Calculations on Cr₇Ir (I4/mmm, no. 139) with r2SCAN meta-GGA (remark: doubtful) yield a conventional cell volume of 212.2 Å³ and a number of formula units Z of 2.